Task: estimate the r²SCAN result for ScRh₄Sn₂ in R3̄m, No. 166.
Answer: resistivity times mean free path along worst axis 32.2 ×10⁻¹⁶ Ω m²

Q: What does r²SCAN give for TiVMoZn in P4mm, No. 99?
A: The resistivity times mean free path along worst axis is 24.0 ×10⁻¹⁶ Ω m².

Task: estimate the r²SCAN result for Mg₆ZnGa₂ in Immm, No. 71.
Answer: resistivity times mean free path along worst axis 16.6 ×10⁻¹⁶ Ω m²

Task: estimate the r²SCAN result for Sc3ZrC2Sb2 in P3m1.
Answer: resistivity times mean free path along worst axis 33.6 ×10⁻¹⁶ Ω m²

Q: What does r²SCAN give for Pd₈Sn₂P in C2/m, No. 12?
A: The resistivity times mean free path along worst axis is 28.3 ×10⁻¹⁶ Ω m².

Q: What does r²SCAN give for Ti₂NbAu in P4/mmm, No. 123?
A: The resistivity times mean free path along worst axis is 11.4 ×10⁻¹⁶ Ω m².

Q: What does r²SCAN give for Sc₅Ga₂Te₂ in Cmce, No. 64?
A: The resistivity times mean free path along worst axis is 58.2 ×10⁻¹⁶ Ω m² and the spin polarisation of current is 90 %.

Q: What does r²SCAN give for Hf₃Ru₂ in P4/mmm, No. 123?
A: The resistivity times mean free path along worst axis is 37.6 ×10⁻¹⁶ Ω m².